Calculated properties

Sn₂BeMgP₄ (space group I4̄) / DFT-r2SCAN / theoretical band gap 1.45 eV
Sc2MnGeSi (space group C2/m) / DFT-r2SCAN / states at the Fermi level per eV per atom of its element (Sc 3d) 0.50 / states at the Fermi level per eV per atom of its element (Mn 3d) 0.35 / states at the Fermi level per eV per atom of its element (Ge 4s) 0.013 / states at the Fermi level per eV per atom of its element (Ge 4p) 0.14 / states at the Fermi level per eV per atom of its element (Si 3p) 0.070
Co₂As₂O₅ (space group P1̄) / r2SCAN+U (remark: the magnetic order is undecided) / net magnetic moment 0.33 μB per atom
InSc₃Mg (space group Cmcm), (0 1 0) surface, 10.3 Å thick / DFT-PBEsol / surface energy 1.51 J/m²
Cs3YNp2Se6 (space group C2/m) / r2SCAN+rVV10 / site moments (Np) 3.75 μB
CsSbP₂O₈ (space group P3̄), absolute temperature 600 K / DFT-r2SCAN / lattice thermal conductivity 1.3 W/(m K) / isotopically pure lattice thermal conductivity 1.3 W/(m K) / lattice thermal conductivity in 100 nm grains 1.2 W/(m K) / lattice thermal diffusivity 0.55 mm²/s / isochoric heat capacity 2.28 MJ/(m³ K) / heat capacity weighted anharmonic linewidth percent of frequency 5.3
BaZnGe3 (space group I4mm) / DFT (LDA) / volume 21.3 Å³ per atom
CdPbMg2O4 (space group Pmm2) / vdW-DF-cx / volume 15.5 Å³ per atom
PtMnPbO₆ (space group P3̄1c) / DFT-r2SCAN / energy above hull 43 meV/atom / cohesive energy 4.40 eV/atom / density 8.92 g/cm³ / formation energy with spin-orbit coupling -1.185 eV/atom
amorphous HfO2, In on Hf's site, mean over sites / DFT-HSE06 (remark: this method failed its lab check; a learned potential made the glass) / transition level above valence band (0/-1) 0.84 eV / transition level below conduction band (0/-1) 4.78 eV / transition level above valence band (-1/-2) 4.85 eV / transition level below conduction band (-1/-2) 0.77 eV / transition level above valence band (-2/-3) 3.95 eV / transition level below conduction band (-2/-3) 1.66 eV
D019 Co₃W, V at infinite dilution / DFT-r2SCAN (remark: it replaces W; with a chemical potential of 0.0 eV for the replaced atom) / heat of solution from its element -0.38 eV
AuCdCsS₂ (space group Cmme) / r2SCAN+rVV10 / energy above hull 0.0 meV/atom / cohesive energy 3.29 eV/atom / density 6.10 g/cm³ / formation energy with spin-orbit coupling -0.870 eV/atom
VMn₂Tl₃F₉ (space group P3̄m1) / r2SCAN+U / energy above hull 1 meV/atom / density 6.93 g/cm³ / formation energy with spin-orbit coupling -2.549 eV/atom
elpasolite Cs2NaScF6 (space group Fm-3m), F vacancy, in the growth that favours it most / r2SCAN with HSE06 band edges / formation energy with Fermi level in mid gap -1.25 eV
NbCaF₇ (space group P2₁/m), electrons in the conduction band / HSE06+SOC (remark: The electrons are so heavy that they may hop rather than move in bands, which the calculation assumes) / Seebeck coefficient at 600 K (doping 1e+18 per cm³) -854 μV/K / Seebeck coefficient at 600 K (doping 1e+19 per cm³) -656 μV/K / Seebeck coefficient at 600 K (doping 1e+20 per cm³) -458 μV/K / Seebeck coefficient at 600 K (doping 1e+21 per cm³) -258 μV/K
Hf₃GaN₂ (space group P6₃/mmc), (101̄0) surface / RPBE / adsorption energy of O by RPBE -1.969 eV